Simulation summary

r2SCAN+SOC gives electrons in Ba₃SnO₄ (Pmn2₁) a highest power factor over relaxation time (300 K) of 11 ×10¹⁰ W/(m K² s), a highest power factor over relaxation time (600 K) of 29 ×10¹⁰ W/(m K² s) and a highest power factor over relaxation time (900 K) of 46 ×10¹⁰ W/(m K² s).

r2SCAN gives Sc₂Ir₂Ga (Immm) a wavelength (dip in reflectance) of 560 nm and a reflectance (dip in reflectance) of 40 %.

r2SCAN predicts that MoPd5 (Cmmm) has a lowest optical phonon at the zone centre (negative if imaginary) of 117.8 cm⁻¹.

r2SCAN predicts that Mo₃Al₂GeSi₃ (C2) has a shear modulus of 141 GPa, a Young's modulus of 341 GPa, a Poisson ratio of 0.21, a density of 6.50 g/cm³, a hydrostatic bulk modulus of 193 GPa and a universal anisotropy index of 0.07.